Al was studied in MACE-MPA-0 (machine-learned potential), where its volume of the conventional unit cell equals 65.88 Å³ and its number of atoms in the cell equals 4. Pt8Cu (space group I4/mmm) was studied in hybrid DFT (HSE06), where its unit cell volume (Z = 2) equals 266.4 Å³. ZnGaAsS (space group Pmm2) was studied in DFT (r2SCAN), where its cell volume V (Z = 5) equals 423.4 Å³ and its volume per atom equals 21.17 Å³. MgSiP2 (space group Pna2_1) was studied in SevenNet-l3i5 (machine-learned potential), where its cell volume equals 341.0 Å³, its number of formula units Z equals 4 and its volume per atom equals 21.31 Å³.